DFT results

With r²SCAN+SOC, we obtain for Fr3RhH6 in Fm-3m a VB split-off energy of 0.14 eV, a spin splitting ΔE$_{VB}$ of 0.00 meV, a linear-in-k valence-band spin-splitting parameter of 0.00 eV Å, a spin splitting of the conduction band of 0.00 meV and a CB spin-splitting coefficient α of 0.00 eV Å.
Calculations on cubic AsB with r²SCAN+SOC yield a VB split-off energy of 0.21 eV, a spin splitting ΔE$_{VB}$ of 0.00 meV and a spin splitting of the conduction band of 0.00 meV.